At the HSE06 hybrid DFT level, pyroxene-type GaBiO3 shows a Δn at 248 nm (HSE06 bands) of 0.464 and a HSE06 refractive index at 248 nm of 2.74.